Compound & Symmetry & System & Functional & Remark & Result \\
\hline
AgH$_3$NBr & P2$_1$/m & Hg-for-Ag substitution, 1 out of 8 & PET-OMat-S+D3(BJ) (machine-learned potential) & - & substitution energy 0.5 eV \\
rhombohedral CsZn2CrBr8 & R-3, No. 148 & - & r2SCAN+U+rVV10 & - & field gradient Vzz (Cs) 6.87 ×10²¹ V/m²; field gradient's asymmetry (Cs) 0.00; quadrupole coupling size (Cs) 0.570 MHz; highest NQR line (Cs) 0.122 MHz; field gradient Vzz (Zn) -3.48 ×10²¹ V/m²; field gradient's asymmetry (Zn) 0.00 \\
Ba$_2$CePaO$_6$ & Fm-3m & - & r2SCAN & - & energy above hull 70 meV/atom; cohesive energy 6.65 eV/atom; density 6.79 g/cm³; formation energy with spin-orbit coupling -3.518 eV/atom \\
Ta$_2$WSi$_6$ & C222 & - & rVV10 & doubtful: it includes the strain energy of another functional's geometry & formation energy -0.2 eV/atom \\
HgSnAs$_2$ & I-42d & - & r2SCAN & - & calculated band gap 0.0 eV \\
Ba$_3$In$_2$O$_5$Te & P4/mmm & - & r2SCAN & - & nearest neighbours (In–O) 2.07 Å; nearest neighbours (Ba–O) 2.72 Å; nearest neighbours (Ba–Te) 3.61 Å \\
Li$_5$HCl$_4$ & I4/mmm & +2% axial strain along [110] at fixed cross-section & HSE06 & - & calculated band gap 5.8 eV \\
Sr$_2$AuSn$_3$ & Cm & - & r2SCAN & - & states at the Fermi level 0.51 per eV per atom \\